Computed values

β-cristobalite-type GeO2 [I-42d] by PET-OMat-S (machine-learned potential) => unit-cell volume 200.6 Å³, number of formula units Z 4